Simulation summary

SrP5 (space group #11) was studied in r2SCAN meta-GGA, where its average Bader charge of Sr equals 1.48 e and its average Bader charge of P equals -0.30 e.
a Sr/AlSb(001) Schottky junction was studied in r²SCAN with HSE06 band edges (remark: this method failed a lab check: a barrier's change between two contacts on one III–V crystal; this method failed a lab check: a barrier's change between two nitrides or other such compounds on Si or Ge), where its n-type barrier height equals 0.35 eV and its p-type barrier height equals 1.22 eV.